{"compound": "silver gold strontium oxide (AgAuSrO2)", "space_group": "C2/c", "method": "SCAN+rVV10", "unit cell volume (Z = 4) [Å³]": 342.8}
{"compound": "CaO2", "space_group": "Immm", "method": "HISS", "cell volume V [Å³]": 75.61, "number of formula units Z": 2}
{"compound": "bismuth indium nitride (Bi2InN3)", "space_group": "P-3m1", "method": "r²SCAN", "unit cell volume [Å³]": 92.46, "number of formula units Z": 1}
{"compound": "Al2In2As3P", "space_group": "Pmm2", "method": "PET-OMat-S (machine-learned potential)", "unit cell volume (8 atoms) [Å³]": 204.6}
{"compound": "pyrochlore La2Hf2O7", "space_group": "Fd-3m", "method": "BLYP", "unit cell volume [Å³]": 1310, "number of atoms in the cell": 88, "volume per atom [Å³]": 14.89}
{"compound": "niobium tungsten carbide (NbW2C3)", "space_group": "P-6m2", "method": "GGA-PBEsol", "unit-cell volume (Z = 1) [Å³]": 62.52}
{"compound": "InSbTe2", "space_group": "P2_1/m", "method": "BEEF-vdW", "unit cell volume [Å³]": 272.9, "number of formula units Z": 2}
{"compound": "rhombohedral Ca3SiO5", "method": "r²SCAN+rVV10", "volume of the unit cell (hexagonal axes) [Å³]": 1094, "number of formula units Z": 9}